Computed values

Hf2NbSb (space group P4/mmm); HSE06; unit cell volume (Z = 1) 82.36 Å³